Computed values

Cu1 O8 Rh1 S2 (C2/m) by r2SCAN meta-GGA -> transport spin polarization 100 %
Cs3AgF7 (P4/mbm) by r2SCAN meta-GGA -> transport spin polarization 93 %
Rb3MnSc3Te8 (R-3m) by r2SCAN+rVV10 -> transport spin polarization 53 %
Ra2YCo3O7 (P2/m) by r2SCAN+U -> transport spin polarization 38 %
ordered K1.5Li0.5UTe3 (C2/m) by r2SCAN+rVV10 -> transport spin polarization 100 %
EuV2O6 (C2/m) by r2SCAN meta-GGA -> transport spin polarization 100 %